Simulation summary

formula  symmetry  method  width of hyperbolic range [eV]  mean interband ε2 from 800 to 2500 nm
Fe-Ni-Rh compound Fe₆NiRh  #65  DFT (r2SCAN)  0.00  36
Y6PdZn5  Immm  DFT (r2SCAN)  0.00  26
MgZn3Al3  P63/m  DFT (r2SCAN)  0.00  102
Sr2LaMg  P4mm  DFT (r2SCAN)  0.00  33
HgBi2  I4/mmm  r2SCAN+rVV10  0.00  17
Y-Au-Ga compound YAu₃Ga₂  #12  DFT (r2SCAN)  0.00  48
Cu3Ag  P-1  DFT (r2SCAN)  0.00  2.0
Bi2Cu2ScO4Se2  I4/mmm  r2SCAN+rVV10  0.43  5.4
Sc-Ti-Pd compound Sc₂TiPd₃  #65  DFT (r2SCAN)  0.00  28
Ba-Pt-In compound BaPt₂In₂  #139  DFT (r2SCAN)  0.00  28
Y-Cu-Zn compound Y₂Cu₂Zn  #71  DFT (r2SCAN)  0.00  47
Ca-Ag-Ga compound Ca₂AgGa₇  #99  DFT (r2SCAN)  0.51  22